First-principles data

Compound	Space group	System	Theory	Remark	Average sphere-integrated spin moment magnitude per V atom [μB]
Ti0.125V0.875O2	No. 51	random mixed crystal	r²SCAN+U	The cell didn't keep the structure that is given, since the atoms of one kind of site moved 0.17 Å together, so its values are those of a distorted form	0.82